crystal, space group, system, method, median free path of the heat carriers [nm], median speed of heat-carrying phonons [km/s], median phonon scattering time for heat-carrying modes [ps]
Y2O2Te, Fddd, at 600 K, r2SCAN, 9.0, 2.3, 4.3
CrS3Sb, "Pnma, orthorhombic", 300 K, r²SCAN+rVV10, 18, 2.2, 9.7
Ni3Cr2O8, C2221, at 300 K, r²SCAN+U, 66, 3.5, 17
calcium cadmium antimonide CaCd2Sb2, "P-3m1, trigonal", 300 K, r²SCAN+rVV10, 38, 1.7, 19
rock-salt CaSe, "Fm-3m, cubic", 600 K, r²SCAN+rVV10, 17, 2.7, 6.8
strontium calcium arsenide Sr2Ca3As4, "P21/c, monoclinic", 600 K, r²SCAN+rVV10, 9.7, 2.4, 3.8
scandium selenide Sc2Se3, "C2/c, monoclinic", 600 K, r2SCAN, 18, 2.4, 6.7
rhombohedral DyFO, -, 600 K, r2SCAN, 9.8, 2.8, 3.6
iron vanadium selenide Fe3VSe4, "P-4, tetragonal", 600 K, r2SCAN, 45, 1.7, 20
YAuSe2, Pmn21, at 300 K, r²SCAN+rVV10, 3.3, 1.6, 2.3
barium yttrium scandium sulfide Ba2YScS5, "Cmc21, orthorhombic", 300 K, r²SCAN+rVV10, 30, 2.3, 13
cesium aluminum antimonide Cs6AlSb3, "P21/m, monoclinic", 300 K, r²SCAN+rVV10, 13, 1.2, 9.4
B2Mg3O8Pt, "C2/m, monoclinic", 600 K, r2SCAN, 23, 3.7, 6.4
monoclinic Gd2O12W3, -, 600 K, r2SCAN, 7.8, 2.0, 3.5
PtSbSi, "P21/c, monoclinic", 600 K, r2SCAN, 65, 2.4, 26
ClGaS, "Pmn21, orthorhombic", 300 K, r²SCAN+rVV10, 13, 2.0, 6.2
Mn2TiO6, P-31m, at 600 K, r²SCAN+U, 14, 4.5, 2.7
lanthanum zinc nickel oxide La2ZnNiO6, "R-3, rhombohedral", 300 K, r²SCAN+U, 3.5, 2.3, 1.8
CuCo4GaS8, F-43m, at 600 K, r2SCAN, 74, 3.5, 19
gadolinium lutetium oxide Gd7LuO12, "I212121, orthorhombic", 300 K, r2SCAN, 140, 2.6, 45
CrO4Sb, "Cmmm, orthorhombic", 300 K, r²SCAN+U, 93, 4.2, 22
low-temperature monoclinic BaBiO3, "P21/c, monoclinic", 300 K, r2SCAN, 1.3, 1.8, 1.2
spinel CdLu2Se4, -, 600 K, r²SCAN+rVV10, 49, 1.8, 28
strontium manganese oxide SrMn4O8, "C2/m, monoclinic", 300 K, r²SCAN+U, 19, 3.9, 4.6
strontium gallium oxide Sr5Ga6O14, "P21/c, monoclinic", 600 K, r2SCAN, 4.3, 2.3, 1.6
lithium scandium oxide LiScO2, "I41/amd, tetragonal", 300 K, r2SCAN, 37, 5.2, 4.8
Bi2IO4Yb, "P4/mmm, tetragonal", 300 K, r2SCAN, 19, 1.9, 11
β-C2NiO4, -, 300 K, r²SCAN+U, 23, 3.6, 6.0
silver gold oxide AgAu2O4, "I41/a, tetragonal", 600 K, r2SCAN, 33, 2.1, 16
Au2BaS4Si, "I222, orthorhombic", 600 K, r²SCAN+rVV10, 6.1, 1.3, 5.3
strontium aluminum molybdenum oxide Sr3Al2MoO9, "P-3m1, trigonal", 300 K, r2SCAN, 17, 3.8, 5.6
strontium calcium aluminum phosphide Sr2CaAl2P4, "C2/m, monoclinic", 600 K, r2SCAN, 8.5, 2.8, 3.2